| crystal | symmetry | theory | result |
|---|---|---|---|
| ZnSbAs | Pna2<sub>1</sub> | r2SCAN | unit cell volume 323.8 Å³; number of formula units Z 4 |
| Sc<sub>3</sub>CO<sub>2</sub> | C2/c | r2SCAN | cell volume V 277.4 Å³; number of formula units Z 4 |
| La<sub>2</sub>YTa<sub>2</sub>NbO<sub>12</sub> | C2/c | HSEsol | unit cell volume 928.8 Å³; number of atoms in the cell 72; volume per atom 12.90 Å³ |
| ε-GaTe | - | PBE+D3(BJ) | volume of the conventional unit cell 238.6 Å³; number of formula units Z 4; volume per atom 29.82 Å³ |
| Li2FePdO4 | P2/m | r2SCAN | volume of the conventional unit cell 76.32 Å³; number of atoms in the cell 8 |
| Zn<sub>3</sub>SnS<sub>2</sub>Se<sub>2</sub> | Cmmm | r2SCAN | unit cell volume 311.2 Å³; number of atoms in the cell 16; volume per atom 19.45 Å³ |
| Sn3Si2Ge | Cm | HSE06 | volume of the conventional unit cell 329.5 Å³; number of formula units Z 2 |
| Pt-Pb compound Pt<sub>2</sub>Pb<sub>5</sub> | R-3m | PBEsol | unit cell volume (hexagonal axes) 553.5 Å³; number of formula units Z 3 |
| SiGe2N4 | P21/m | PBEsol | volume of the conventional unit cell (14 atoms) 164.0 Å³; volume per atom 11.72 Å³ |
| In<sub>2</sub>AlNSb<sub>2</sub> | P3m1 | PET-MAD-S 1.6 (machine-learned potential) | cell volume V 154.8 Å³; number of formula units Z 1 |
| Cu2ZnSiSSe3 | Cm | PBEsol | unit cell volume (16 atoms) 320.1 Å³; volume per atom 20.00 Å³ |
| K3TaSe3S | Cm | r²SCAN+D3(BJ) | cell volume 507.0 Å³; number of formula units Z 2 |